monoclinic Na2In4ICl5 (space group C2/m, no. 12) by PET-OMat-S (machine-learned potential) -> conventional cell volume 749.1 Å³, number of formula units Z 2, volume per atom 31.21 Å³
monoclinic LiHgB3O6 (space group P21/c, no. 14) by HSE06 hybrid DFT -> cell volume V (44 atoms) 514.4 Å³, volume per atom 11.69 Å³
CoNiAl2 (space group P21) by r2SCAN meta-GGA -> unit cell volume 95.16 Å³, number of atoms in the cell 8, volume per atom 11.89 Å³
Zn5HgS2Te4 (space group P3m1) by Stillinger-Weber (force field) -> unit cell volume 311.3 Å³, number of atoms in the cell 12
trigonal HgZn5STe5 (space group P3m1, no. 156) by PET-MAD-S 1.6 (machine-learned potential) -> unit cell volume 336.9 Å³, number of formula units Z 1
rhombohedral Ta2BeNb3 (space group R-3m, no. 166) by mBEEF -> unit cell volume (hexagonal axes, 18 atoms) 295.6 Å³, volume per atom 16.42 Å³
tetragonal Zn4Hf4Bi3Sb (space group I4mm, no. 107) by HSE06 hybrid DFT -> unit cell volume (24 atoms) 530.9 Å³, volume per atom 22.12 Å³
K2SeBr6 (space group Fm-3m) by r2SCAN meta-GGA -> conventional cell volume (Z = 4) 1153 Å³
hexagonal Ti (titanium) (space group P6/mmm, no. 191) by RPBE -> cell volume (3 atoms) 52.77 Å³, volume per atom 17.59 Å³
rhombohedral MgCd3Se4 (space group R3m, no. 160) by PET-OMAD-S (machine-learned potential) -> unit cell volume (hexagonal axes) 663.5 Å³, number of atoms in the cell 24
tetragonal Pt9In2Ga (space group P4/mmm, no. 123) by r2SCAN meta-GGA -> unit cell volume (12 atoms) 189.1 Å³, volume per atom 15.76 Å³
spessartine garnet Mn3Al2Si3O12 by r2SCAN+U+rVV10 -> unit cell volume 1558 Å³, number of atoms in the cell 160
B1 caesium chloride by GGA-PBEsol -> cell volume (Z = 4) 327.0 Å³
orthorhombic Rb2As3 (space group Fddd, no. 70) by HSE06 hybrid DFT -> volume of the conventional unit cell (Z = 16) 2923 Å³
monoclinic FrCs3H4O4 (space group Cm, no. 8) by HSE06 hybrid DFT -> unit cell volume (24 atoms) 474.5 Å³
trigonal Co2AlSi2 (space group P-3m1, no. 164) by r2SCAN meta-GGA -> volume of the conventional unit cell (Z = 1) 60.15 Å³
rhombohedral TlAsF6 (thallium(I) hexafluoroarsenate) (space group R-3m, no. 166) by PET-MAD-S 1.6 (machine-learned potential) -> cell volume (hexagonal axes) 376.7 Å³, number of atoms in the cell 24
rhombohedral RuNi2AgCu4 (space group R-3m, no. 166) by r2SCAN meta-GGA -> unit cell volume (hexagonal axes, Z = 3) 296.2 Å³
tetragonal MnCuCo4Sn2 (space group P4/mmm, no. 123) by PET-OMat-S (machine-learned potential) -> conventional cell volume 213.8 Å³, number of formula units Z 2
Ni4Ta2O9 (space group P-3c1) by r2SCAN meta-GGA -> unit-cell volume 314.1 Å³, number of formula units Z 2, volume per atom 10.47 Å³
tetragonal AcSnO (space group P4/nmm, no. 129) by rev-vdW-DF2 -> unit-cell volume 151.6 Å³, number of atoms in the cell 6
rhombohedral Cu2MnTe2 (space group R-3m, no. 166) by HSE06+D3 -> volume of the conventional unit cell (hexagonal axes, Z = 3) 307.8 Å³
Mg3STe2 (space group Imm2) by r2SCAN meta-GGA -> cell volume V 354.2 Å³, number of atoms in the cell 12
calcium metagermanate perovskite (space group Pnma, no. 62) by r2SCAN meta-GGA -> cell volume V (20 atoms) 207.2 Å³